Calculated properties

With PBEsol, we obtain for RbInSe<sub>2</sub> (#166) (remark: doubtful) an orientationally averaged electronic relative permittivity ε<sub>r</sub>,∞ of 6.887, a mean κ<sub>lat</sub> (T = 300 K) of 1.395 W/mK, a κ<sub>lat</sub> ⊥ c at 300 K of 1.508 W/mK, a κ<sub>L</sub> along the c axis at 300 K of 1.171 W/mK, a direction-averaged lattice contribution to the thermal conductivity at 300 K with every element isotopically pure of 1.400 W/mK and a polarization-averaged long-wavelength refractive index of 2.624.

Calculations on ordered KTa<sub>0.5</sub>Nb<sub>0.5</sub>O<sub>3</sub> (#225) with PBEsol yield an orientationally averaged electronic relative permittivity ε<sub>r</sub>,∞ of 5.986, a polarization-averaged long-wavelength refractive index of 2.446 and a refractive index difference n<sub>e</sub> − n<sub>o</sub> of 0.000. When KTa0.5Nb0.5O3 (alloy) is measured, the refractive index is 2.275 (film, at 488 nm).